DFT results

crystal, symmetry, method, result
BaAu₂SiSe₄, #23, HSE06, cell volume (Z = 2) 450.6 Å³; volume per atom 28.16 Å³
Y₂NiZnSi₂, #25, r2SCAN, unit cell volume 113.7 Å³; number of formula units Z 1
NaCd₃, #225, PBE+D3+SOC, cell volume (Z = 4) 360.3 Å³
Cu₄Se₅S, #59, r2SCAN, unit cell volume (20 atoms) 386.0 Å³
Ba3V4O13, C2/c, r2SCAN, volume of the conventional unit cell (80 atoms) 1350 Å³; volume per atom 16.88 Å³
HfZr₃Zn₂, #99, HSE06, unit cell volume 122.4 Å³; number of formula units Z 1; volume per atom 20.40 Å³
Mg₂YSi₂, #123, r2SCAN, unit cell volume 100.7 Å³; number of atoms in the cell 5
Ba₂CaSbO₆, #148, r2SCAN, unit cell volume (hexagonal axes) 459.0 Å³; number of formula units Z 3